We ran r2SCAN on Ta5Sb (space group #65) and found that its unit-cell volume is 220.8 Å³ and its number of atoms in the cell is 12.
When ThPdIn (space group P-62m) is calculated with r2SCAN, the unit-cell volume is 209.9 Å³ and the number of atoms in the cell is 9.
When zinc metagermanate ilmenite is calculated with SevenNet-0 (machine-learned potential), the unit-cell volume (hexagonal axes, Z = 6) is 310.5 Å³.
When Cu2AgAl3 (space group #123) is calculated with PBEsol, the unit-cell volume (Z = 1) is 84.65 Å³.